Computed values

Formula & Space group & Method & Result \\
\hline
Bi2Se2S & R-3m & r2SCAN+rVV10 & field gradient Vzz (Bi) 0.55 ×10²¹ V/m²; field gradient's asymmetry (Bi) 0.00; quadrupole coupling size (Bi) 5.66 MHz; highest NQR line (Bi) 0.943 MHz; field gradient Vzz (Se) -2.19 ×10²¹ V/m²; field gradient's asymmetry (Se) 0.00 \\
monoclinic YHf₅N₆ & C2/m & r²SCAN & field gradient Vzz (Y) -0.63 ×10²¹ V/m²; field gradient's asymmetry (Y) 0.38 \\
orthorhombic Sr₂Ag₃Zn & Fmmm & r²SCAN & field gradient Vzz (Zn) 6.16 ×10²¹ V/m²; field gradient's asymmetry (Zn) 0.04; quadrupole coupling size (Zn) 18.2 MHz; highest NQR line (Zn) 5.45 MHz \\
orthorhombic MnAl₂TeO₈ & Cmmm & r2SCAN+U & field gradient Vzz (Mn) -7.67 ×10²¹ V/m²; field gradient's asymmetry (Mn) 0.16; quadrupole coupling size (Mn) 61.2 MHz; highest NQR line (Mn) 18.3 MHz; field gradient Vzz (Al) 2.00 ×10²¹ V/m²; field gradient's asymmetry (Al) 0.50 \\
tetragonal WPd₆Cu & P4/mmm & r²SCAN & field gradient Vzz (W) -0.42 ×10²¹ V/m²; field gradient's asymmetry (W) 0.00; field gradient Vzz (Cu) 1.06 ×10²¹ V/m²; field gradient's asymmetry (Cu) 0.00; quadrupole coupling size (Cu) 5.62 MHz; highest NQR line (Cu) 2.81 MHz \\
rhombohedral AgTe₂Se & R3m & r2SCAN+rVV10 & field gradient Vzz (Ag) 1.86 ×10²¹ V/m²; field gradient's asymmetry (Ag) 0.00; field gradient Vzz (Se) 2.67 ×10²¹ V/m²; field gradient's asymmetry (Se) 0.00 \\
Sr2AgIn6 & P-3m1 & r²SCAN & field gradient Vzz (Sr) 1.71 ×10²¹ V/m²; field gradient's asymmetry (Sr) 0.00; quadrupole coupling size (Sr) 12.6 MHz; highest NQR line (Sr) 2.10 MHz; field gradient Vzz (Ag) -1.20 ×10²¹ V/m²; field gradient's asymmetry (Ag) 0.00 \\
Gd2Sn2O7 & Fd-3m & r²SCAN & field gradient Vzz (Gd) -18.4 ×10²¹ V/m²; field gradient's asymmetry (Gd) 0.00; quadrupole coupling size (Gd) 566 MHz; highest NQR line (Gd) 283 MHz; field gradient Vzz (Sn) 8.43 ×10²¹ V/m²; field gradient's asymmetry (Sn) 0.00 \\
SrY2Mg3 & P4/mmm & r²SCAN & field gradient Vzz (Sr) -4.20 ×10²¹ V/m²; field gradient's asymmetry (Sr) 0.00; quadrupole coupling size (Sr) 31.0 MHz; highest NQR line (Sr) 5.16 MHz; field gradient Vzz (Y) 2.93 ×10²¹ V/m²; field gradient's asymmetry (Y) 0.00 \\
orthorhombic CaYMn₂O₆ & Pmn2₁ & r2SCAN+U & field gradient Vzz (Ca) -2.15 ×10²¹ V/m²; field gradient's asymmetry (Ca) 0.34; quadrupole coupling size (Ca) 2.12 MHz; highest NQR line (Ca) 0.450 MHz; field gradient Vzz (Y) -6.53 ×10²¹ V/m²; field gradient's asymmetry (Y) 0.08 \\
orthorhombic Y₂HfS₅ & Pnma & r²SCAN & field gradient Vzz (Y) 3.63 ×10²¹ V/m²; field gradient's asymmetry (Y) 0.75; field gradient Vzz (Hf) -10.8 ×10²¹ V/m²; field gradient's asymmetry (Hf) 0.76; quadrupole coupling size (Hf) 876 MHz; highest NQR line (Hf) 176 MHz \\
orthorhombic Hg₃CdH₄ & Immm & r2SCAN+rVV10 & field gradient Vzz (Cd) 19.9 ×10²¹ V/m²; field gradient's asymmetry (Cd) 0.34; field gradient Vzz (H) 3.21 ×10²¹ V/m²; field gradient's asymmetry (H) 0.00; quadrupole coupling size (H) 0.222 MHz; highest NQR line (H) 0.166 MHz \\
orthorhombic Rb₂ZnSe₂ & Ibam & r2SCAN+rVV10 & field gradient Vzz (Rb) -2.58 ×10²¹ V/m²; field gradient's asymmetry (Rb) 0.72; quadrupole coupling size (Rb) 8.32 MHz; highest NQR line (Rb) 4.51 MHz; field gradient Vzz (Zn) -1.12 ×10²¹ V/m²; field gradient's asymmetry (Zn) 0.68 \\
FePS & P21/c & r²SCAN & field gradient Vzz (Fe) -6.47 ×10²¹ V/m²; field gradient's asymmetry (Fe) 0.24; field gradient Vzz (P) 10.1 ×10²¹ V/m²; field gradient's asymmetry (P) 0.22; field gradient Vzz (S) -6.25 ×10²¹ V/m²; field gradient's asymmetry (S) 0.59 \\
tetragonal La₂TiAu₃Ge₄ & P4̄m2 & r²SCAN & field gradient Vzz (La) 4.07 ×10²¹ V/m²; field gradient's asymmetry (La) 0.86; quadrupole coupling size (La) 20.3 MHz; highest NQR line (La) 4.00 MHz; field gradient Vzz (Ti) -2.97 ×10²¹ V/m²; field gradient's asymmetry (Ti) 0.00 \\
Mg2InSn2 & P4/mbm & r²SCAN & field gradient Vzz (Mg) 0.77 ×10²¹ V/m²; field gradient's asymmetry (Mg) 0.31; quadrupole coupling size (Mg) 3.71 MHz; highest NQR line (Mg) 1.09 MHz; field gradient Vzz (In) -10.9 ×10²¹ V/m²; field gradient's asymmetry (In) 0.00 \\
orthorhombic Ho₃Co₂Ge₃ & Cmcm & r²SCAN & field gradient Vzz (Co) -5.86 ×10²¹ V/m²; field gradient's asymmetry (Co) 0.86; quadrupole coupling size (Co) 59.5 MHz; highest NQR line (Co) 11.7 MHz \\
BiMn2PtO8 & Cmmm & r2SCAN+U & field gradient Vzz (Bi) 28.9 ×10²¹ V/m²; field gradient's asymmetry (Bi) 0.47; quadrupole coupling size (Bi) 295 MHz; highest NQR line (Bi) 48.2 MHz; field gradient Vzz (Mn) -1.82 ×10²¹ V/m²; field gradient's asymmetry (Mn) 0.18 \\
Sc8Ge3Te4Se & R-3m & r²SCAN & field gradient Vzz (Ge) 0.72 ×10²¹ V/m²; field gradient's asymmetry (Ge) 0.06; quadrupole coupling size (Ge) 3.43 MHz; highest NQR line (Ge) 0.571 MHz; field gradient Vzz (Se) -0.81 ×10²¹ V/m²; field gradient's asymmetry (Se) 0.00 \\
orthorhombic Sr₂Pd₂Bi & Immm & r2SCAN+rVV10 & field gradient Vzz (Sr) 4.59 ×10²¹ V/m²; field gradient's asymmetry (Sr) 0.45; quadrupole coupling size (Sr) 33.9 MHz; highest NQR line (Sr) 5.55 MHz; field gradient Vzz (Pd) 13.4 ×10²¹ V/m²; field gradient's asymmetry (Pd) 0.32 \\
tetragonal Ti₅GaSb₂ & I4/mcm & r²SCAN & field gradient Vzz (Ga) 4.49 ×10²¹ V/m²; field gradient's asymmetry (Ga) 0.00; quadrupole coupling size (Ga) 18.6 MHz; highest NQR line (Ga) 9.28 MHz; field gradient Vzz (Sb) 12.8 ×10²¹ V/m²; field gradient's asymmetry (Sb) 0.72 \\
tetragonal BaAg₄Sb₂ & P4₂/mnm & r²SCAN & field gradient Vzz (Sb) -29.4 ×10²¹ V/m²; field gradient's asymmetry (Sb) 0.58; quadrupole coupling size (Sb) 387 MHz; highest NQR line (Sb) 110 MHz \\
rhombohedral Ti₂GaC & R3̄m & r²SCAN & field gradient Vzz (Ti) 2.15 ×10²¹ V/m²; field gradient's asymmetry (Ti) 0.00; quadrupole coupling size (Ti) 12.8 MHz; highest NQR line (Ti) 2.75 MHz; field gradient Vzz (Ga) -16.5 ×10²¹ V/m²; field gradient's asymmetry (Ga) 0.00 \\
monoclinic Ba₂Zn₂P₂O & C2/m & r²SCAN & field gradient Vzz (Ba) -3.63 ×10²¹ V/m²; field gradient's asymmetry (Ba) 0.32; quadrupole coupling size (Ba) 20.7 MHz; highest NQR line (Ba) 10.5 MHz; field gradient Vzz (Zn) -3.46 ×10²¹ V/m²; field gradient's asymmetry (Zn) 0.67 \\
Nb4NiRu5 & C2/m & r²SCAN & field gradient Vzz (Ni) -5.52 ×10²¹ V/m²; field gradient's asymmetry (Ni) 0.11; quadrupole coupling size (Ni) 21.6 MHz; highest NQR line (Ni) 10.8 MHz \\
tetragonal Y₂Ti₂Ge₂C & I4/mmm & r²SCAN & field gradient Vzz (Ge) -0.71 ×10²¹ V/m²; field gradient's asymmetry (Ge) 0.00; quadrupole coupling size (Ge) 3.35 MHz; highest NQR line (Ge) 0.559 MHz; field gradient Vzz (C) 1.34 ×10²¹ V/m²; field gradient's asymmetry (C) 0.00 \\
tetragonal MgIr₂Ga & P4/mmm & r²SCAN & field gradient Vzz (Mg) 0.49 ×10²¹ V/m²; field gradient's asymmetry (Mg) 0.00; quadrupole coupling size (Mg) 2.34 MHz; highest NQR line (Mg) 0.701 MHz; field gradient Vzz (Ga) -1.72 ×10²¹ V/m²; field gradient's asymmetry (Ga) 0.00 \\
hexagonal LaPdPtGa & P6̄m2 & r²SCAN & field gradient Vzz (Pd) 5.56 ×10²¹ V/m²; field gradient's asymmetry (Pd) 0.00; quadrupole coupling size (Pd) 88.8 MHz; highest NQR line (Pd) 26.6 MHz; field gradient Vzz (Ga) 9.63 ×10²¹ V/m²; field gradient's asymmetry (Ga) 0.00 \\
orthorhombic LiIn₂Br₃ & Pnma & r2SCAN+rVV10 & field gradient Vzz (Li) 0.024 ×10²¹ V/m²; field gradient's asymmetry (Li) 0.06; quadrupole coupling size (Li) 0.023 MHz; highest NQR line (Li) 0.012 MHz \\
tetragonal MnPt₅Sb & P4/mmm & r²SCAN & field gradient Vzz (Mn) -0.28 ×10²¹ V/m²; field gradient's asymmetry (Mn) 0.00; quadrupole coupling size (Mn) 2.26 MHz; highest NQR line (Mn) 0.679 MHz; field gradient Vzz (Sb) -3.55 ×10²¹ V/m²; field gradient's asymmetry (Sb) 0.00 \\
triclinic C₁₇H₁₆O₂S & P1̄ & r2SCAN+rVV10 & field gradient Vzz (S) -1.23 ×10²¹ V/m²; field gradient's asymmetry (S) 0.14; quadrupole coupling size (S) 2.06 MHz; highest NQR line (S) 1.04 MHz \\
triclinic HgBe₂In₂I₆ & P1̄ & r2SCAN+rVV10 & field gradient Vzz (Be) 0.23 ×10²¹ V/m²; field gradient's asymmetry (Be) 0.91; quadrupole coupling size (Be) 0.293 MHz; highest NQR line (Be) 0.166 MHz; field gradient Vzz (In) -9.76 ×10²¹ V/m²; field gradient's asymmetry (In) 0.41 \\